monoclinic SbTeSe (C2/m, No. 12) was studied in r2SCAN+D4, where its magnetic moment equals 0.00 μB/formula unit. Within PBE, orthorhombic La₂Co₃Al₉ (Cmcm, No. 63) is found to have a M_tot of 0.00 μB per formula unit. Within r2SCAN, tetragonal RbGa₃ (I-4m2, No. 119) is found to have a total magnetic moment of 0.00 μB per formula unit. monoclinic VPtTe₄ (P2/m, No. 10) was studied in revPBE (remark: other calculations of this phase find no net moment), where its total spin moment equals 1.64 μB/formula unit. Within PBE, hexagonal SrBe₃O₄ (P-62c, No. 190) is found to have a magnetic moment of 0.00 μB/formula unit. L10 FePt (P4/mmm, No. 123) was studied in PBEsol, where its magnetic moment equals 3.20 μB/formula unit. hexagonal CrRuTe₃ (P-6m2, No. 187) was studied in r2SCAN+rVV10 (remark: the magnetic order is undecided), where its magnetic moment per formula unit equals 3.11 μB. Within r2SCAN, orthorhombic CaSi₂S₅ (Cmce, No. 64) is found to have a total magnetic moment per formula unit of 0.00 μB. monoclinic LiLu₂RuO₆ (P2₁/c, No. 14) was studied in r2SCAN, where its magnetic moment equals 0.00 μB/formula unit. Within r2SCAN, tetragonal CsLi₃Cd₂Se₄ (I-4m2, No. 119) is found to have a magnetic moment of 0.00 μB/formula unit. Within r2SCAN, BaRu2Sn2 (Fddd) is found to have a total spin moment of 0.00 μB/formula unit. CsPt2Zn (Cmmm) was studied in PBE, where its total spin moment equals 0.00 μB/formula unit. Within PBEsol, monoclinic Li₄Co₇O₁₆ (P2₁, No. 4) (remark: doubtful: two programs disagree under PBEsol; another spin order may be lower) is found to have a net moment per formula unit of 9.00 μB. Within r2SCAN, monoclinic NH₄Cu₂F₅ (Cc, No. 9) is found to have a total spin moment of 0.00 μB per formula unit. Within r2SCAN+rVV10, orthorhombic SbAs₃S₄F₆ (Pbcm, No. 57) is found to have a total magnetic moment of 0.00 μB per formula unit. Within PBEsol, hexagonal Fe₆SiGe₂ (P-62m, No. 189) is found to have a M_tot of 11.92 μB per formula unit. Nd3GaO6 (Cmc21) was studied in r2SCAN (remark: 4f moments left out), where its M_tot equals 0.00 μB per formula unit. trigonal Li₄Cd₂As₂S (P-3m1, No. 164) was studied in r2SCAN+rVV10, where its net moment per formula unit equals 0.00 μB. Within r2SCAN+U+rVV10, CdI2-type VI₂ is found to have a total magnetic moment of 0.00 μB per formula unit. Within PBE+rVV10L, monoclinic VPt₂Se₆ (C2/m, No. 12) (remark: another spin order may be lower) is found to have a net magnetic moment of 1.4 μB/formula unit. hexagonal NdVGe₃ (P6₃/mmc, No. 194) was studied in r2SCAN (remark: 4f moments left out), where its total spin moment per formula unit equals 0.00 μB. BeFeN2 (I-42d) was studied in r2SCAN, where its total magnetic moment per formula unit equals 0.00 μB. Within r2SCAN, hexagonal VMnAlC (P-6m2, No. 187) (remark: another spin order may be lower) is found to have a total spin moment per formula unit of 2.67 μB. Rb7Na4Ce4SnF24 (P1) was studied in r2SCAN+U (remark: the magnetic order is undecided), where its net magnetic moment per f.u. equals 3.00 Bohr magnetons.